DFT results

- Zr2CoP (P21/m), (100) surface, ending in P over Zr: r2SCAN outward relaxation of surface P atoms relative to the slab center -0.14 Å
- BiSbTe (Pnma), (210) surface, ending in Te over Bi, Sb and Te: r2SCAN+rVV10 outward relaxation of surface Te atoms relative to the slab center -0.01 Å
- RuNbSb half-Heusler, (100) surface plane, half a layer of Ru termination above NbSb: r2SCAN outward relaxation of surface Ru atoms relative to the slab center -0.36 Å
- Ba$_2$B$_2$O$_5$ (P2$_1$/c, No. 14), (001) surface plane, O termination above Ba: r2SCAN outward relaxation of surface O atoms relative to the slab center 0.00 Å
- MoSeS (P-3m1), (0001) surface, ending in S over Mo: r2SCAN+rVV10 outward relaxation of surface S atoms relative to the slab center 0.01 Å
- IrMn$_2$ (Cmcm, No. 63), (131) surface plane, IrMn2 termination above IrMn2: r2SCAN outward relaxation of surface Ir atoms relative to the slab center -0.10 Å, outward relaxation of surface Mn atoms relative to the slab center 0.05 Å
- Mn$_3$Rb$_2$O$_4$ (C2/c, No. 15), (20$\bar{1}$) surface plane, O termination above MnO: r2SCAN+U outward relaxation of surface O atoms relative to the slab center -0.46 Å
- Co3Ga2Ge2 (Immm), (011) surface, ending in Ga over Co: r2SCAN outward relaxation of surface Ga atoms relative to the slab center -0.01 Å